DFT results

[r2SCAN] Pt2ZrIn [P63/mmc]: net magnetic moment per formula unit = 0.00 μB
[r2SCAN] NaCl-type tin monophosphide: net magnetic moment per formula unit = 0.00 μB
[r²SCAN+rVV10] CaCrO4 [I41/amd]: net magnetic moment per formula unit = 0.00 μB
[r²SCAN+rVV10] Cd5SeS4 [R3m]: net magnetic moment per formula unit = 0.00 μB
[r2SCAN] Ir2Mn6N [P4/mmm] (remark: the magnetic order is undecided): net magnetic moment per formula unit = 0.00 μB
[r²SCAN+rVV10] Zn2TeS [I4/mmm]: net magnetic moment per formula unit = 0.00 μB
[r2SCAN] Mg3Ag5 [P2/m]: net magnetic moment per formula unit = 0.00 μB
[TM] MnScSi [P4/nmm] (remark: other calculations of this phase find no net moment): net magnetic moment per formula unit = 2.11 μB
[HSE06] silver bismuth telluride [R-3m]: net magnetic moment per formula unit = 0.00 μB
[r²SCAN+rVV10] ZnCa2C6 [P-3m1]: net magnetic moment per formula unit = 0.00 μB
[PBE+U] CrHgSbO4 [Pnma]: net magnetic moment per formula unit = 0.00 μB
[r²SCAN+rVV10] Pt2Y2Te5 [P-1]: net magnetic moment per formula unit = 0.00 μB